Simulation summary

Formula & Symmetry & Case & Method & Remark & Result \\
\hline
SnAgPt₆ & P4/mmm & - & DFT-r2SCAN & - & DOS at EF with SOC 1.01 per eV per atom \\
Sn₂S₃Te & P3m1 & - & r2SCAN+rVV10 & - & frequency of the lowest Γ-point optical mode (negative values denote imaginary frequencies) 23.00 cm-1 \\
ZnAgPd₆ & P4/mmm & - & DFT-r2SCAN & - & ⟨q_Bader⟩(Pd) -0.13 e; ⟨q_Bader⟩(Ag) 0.16 e; ⟨q_Bader⟩(Zn) 0.59 e \\
VTlCs₂F₆ & R-3m & - & DFT-HSE06 & - & largest magnitude of the magnetisation integrated over one V-centred atomic sphere 1.55 μB \\
Tb₂O₂S & P-3m1 & - & DFT-r2SCAN & - & bulk modulus B0 130 GPa \\
MgAl2Se4 & R-3m & on the lattice of MgAl2S4 & r2SCAN+D3(BJ) & - & average nearest-neighbor distance 2.317 Å; first-shell ⟨d⟩ at the Se site 2.342 Å \\
Mo4CuAl3 & P3m1 & - & DFT-PBEsol & - & atomic volume 14.9 A^3/atom \\
Zn₂AuRhBa₄ & P-6m2 & - & r2SCAN+rVV10 & - & electric field gradient Vzz at Rh 7.14 ×10²¹ V/m²; EFG asymmetry (Rh) 0.00 \\
NiBi₂YO₆ & R3 & - & r2SCAN+U & - & 4d orbital population per Y atom (occupied states) 1.2; occupied Y 4d band centre relative to the VBM -3.53 eV; 6s orbital population per Bi atom (occupied states) 1.6; occupied Bi 6s band centre relative to the VBM -8.64 eV; 6p orbital population per Bi atom (occupied states) 1.3; occupied Bi 6p band centre relative to the VBM -4.14 eV \\
fergusonite NbLuO₄ & - & Lu self-interstitial (Luᵢ) & r2SCAN with HSE06 band edges & - & (3+/2+) level relative to the valence band maximum 3.42 eV; (3+/2+) level's depth below the conduction band minimum 1.80 eV; (2+/+) level relative to the valence band maximum 3.81 eV; (2+/+) level's depth below the conduction band minimum 1.42 eV; (+/0) level relative to the valence band maximum 3.83 eV; (+/0) level's depth below the conduction band minimum 1.40 eV \\
GdFeO3-type RuSrO₃(111) & - & - & DFT-r2SCAN & - & surface energy γ 1.42 J/m² \\
MnZr₂Hf₆ & P-62m & - & DFT-r2SCAN & - & ⟨q_Bader⟩(Hf) 0.29 e; ⟨q_Bader⟩(Zr) -0.30 e; ⟨q_Bader⟩(Mn) -1.17 e \\
Pt₅SeS₄ & P4₂/m & - & DFT-r2SCAN & - & magnetic moment 0.00 μB/atom \\
InPd₅Mn₄ & Pmmm & - & DFT-r2SCAN & - & ⟨q_Bader⟩(Mn) 0.79 e; ⟨q_Bader⟩(Pd) -0.74 e; ⟨q_Bader⟩(In) 0.55 e \\
SrGeSSe & P4/mmm & - & DFT-r2SCAN & - & atomic volume 25.7 A^3/atom \\
GaCuLa & C2/m & - & DFT-r2SCAN & - & plasma energy ħω_p 3.33 eV; rms band velocity at the Fermi level 3.88 ×10⁵ m/s; product of resistivity and mean free path 19.0 ×10⁻¹⁶ Ω m²; ωp,min 2.88 eV; largest principal plasma frequency 3.60 eV; ρ0λ along the best axis 16.0 ×10⁻¹⁶ Ω m² \\
In₃CuPt₂Sc₃ & P-62m & - & DFT-r2SCAN & - & electric field gradient Vzz at Sc 2.98 ×10²¹ V/m²; EFG asymmetry (Sc) 0.15; absolute value of eQV_zz/h at the scandium nucleus 15.8 MHz; highest NQR transition frequency for Sc 3.39 MHz; electric field gradient Vzz at Cu 3.85 ×10²¹ V/m²; EFG asymmetry (Cu) 0.00 \\
Co₃WSi₅ & I-4m2 & +0.8% biaxial strain in the (001) plane & r2SCAN+rVV10 & - & atomic volume 13.2 A^3/atom \\
Zn₁₂Au₇Ca₂ & P-3 & - & DFT-r2SCAN & - & product of resistivity and electron mean free path along the least favourable axis 19.0 ×10⁻¹⁶ Ω m² \\
Co₈Fe₃TiSi₄ & Pm-3m & - & DFT-r2SCAN & - & formation enthalpy -0.47 eV atom⁻¹ \\
Ti₈Na₂Cs₃O₁₈ & Pm & - & DFT-r2SCAN & the magnetic order is undecided & magnetic moment 0.00 μB/atom \\
AuHgNa₂Br₆ & P1 & - & r2SCAN+rVV10 shifted to the HSE06 gap & - & static index of refraction (electronic only) 2.14; high-frequency dielectric constant 4.57; n at 589 nm 2.24; long-wavelength refractive-index anisotropy 0.244; birefringence (λ = 589 nm) 0.282; direct-transition absorption onset at α = 1 × 10⁴ cm⁻¹ 1.30 eV \\
Sr3Ir4Si4 & Immm & - & DFT-r2SCAN & - & nearest-neighbour bond length d(Ir–Si) 2.37 Å; nearest-neighbour bond length d(Sr–Ir) 3.17 Å; nearest-neighbour bond length d(Sr–Si) 3.21 Å \\
AlBa₂Te₄ & P2₁/m & - & r2SCAN + spin-orbit coupling & The undoped crystal's own electrons and holes change the coefficient by 10 μV/K or more up to 10²⁰ per cm³ at 300 K, up to 10²¹ at 600 K and up to 10²¹ at 900 K, and the second set's often at heavier doping and lower temperature too. Those values, of which some even have their sign reversed, hang on the overlap, and on giving electrons and holes the same relaxation time. r2SCAN can close a real gap. HSE06 gives these bands no gap & undoped Seebeck coefficient at 300 K in the density-of-states scattering model 0 uV/K; undoped Seebeck coefficient at 600 K in the density-of-states scattering model 0 uV/K; undoped Seebeck coefficient at 900 K in the density-of-states scattering model -1 uV/K \\
K2ZrGe2O6 & C2/m & - & DFT-r2SCAN & - & electron DOS mass mde 0.68 m_0; effective density of states at the conduction band edge at 300 K 1.4e+19 cm⁻³; ΔE to next CB 0.43 eV; hole effective mass mh* 0.93 m_0; hole DOS effective mass 1.1 m_0; effective valence band density of states (300 K) 3e+19 cm⁻³ \\
Cs₆AtBr₅ & C2/m & - & r2SCAN+rVV10 & - & conduction-band effective mass 0.37 m_0 \\
Pd4CuAg & P4/mmm & - & DFT-r2SCAN & - & ⟨q_Bader⟩(Pd) -0.10 e; ⟨q_Bader⟩(Cu) 0.27 e; ⟨q_Bader⟩(Ag) 0.13 e \\
ZnFe₂W & Fm-3m & - & DFT-r2SCAN & - & L* 78; CIELAB red-green coordinate a* 2; colour coordinate b* 2; chroma (C*ab) 3 \\
HfV2SnS8 & Pm & sheet, 1 layer & r2SCAN+D3(BJ) & - & cleavage energy 0.37 J/m² \\
SnCaBa₂Se₄ & P2/m & negative charge carriers (e⁻) & HSE06 + spin-orbit coupling & - & S at carrier concentration 1e+18 cm⁻³ and T = 300 K -499 uV/K; S at carrier concentration 1e+19 cm⁻³ and T = 300 K -305 uV/K; S at carrier concentration 1e+20 cm⁻³ and T = 300 K -136 uV/K; S at carrier concentration 1e+21 cm⁻³ and T = 300 K -39 uV/K \\
R3m MoS2(0001) on P21/m PbTi3O7(001) & - & - & r2SCAN+rVV10 with HSE06 band edges & - & valence band offset of MoS₂ with respect to PbTi₃O₇ 1.13 eV; conduction band offset of MoS₂ with respect to PbTi₃O₇ -0.75 eV \\
ZnTiF6 & R-3 & Zn on Ti's site & r2SCAN with HSE06 band edges & further charges may be stable & (-/2-) level relative to the valence band maximum 4.10 eV; (-/2-) level's depth below the conduction band minimum 2.45 eV \\